First-principles data

crystal	space group	method	volume of the conventional unit cell [Å³]	number of atoms in the cell
Co₃FeF₁₂	P1̄	r2SCAN+U	695.0	48